Calculated properties

DFT (PBEsol) predicts that trigonal YAlN2 in P3m1, #156 (biaxial ε∥ = +1%, (0001) plane) has a shear modulus (Hill average) of 43.68 GPa, a Young's modulus (Hill average) of 118.2 GPa, an elastic constant C11 of 194.2 GPa, an elastic constant C12 of 91.86 GPa and an elastic constant C13 of 111.9 GPa. MACE-MPA-0 (machine-learned potential) predicts that trigonal GaB2N2P in P3m1, #156 has a shear modulus (Hill average) of 78.61 GPa, a Young's modulus (Hill average) of 206.3 GPa, an elastic constant C11 of 272.8 GPa, an elastic constant C12 of 170.9 GPa, an elastic constant C13 of 99.75 GPa and an elastic constant C33 of 360.6 GPa.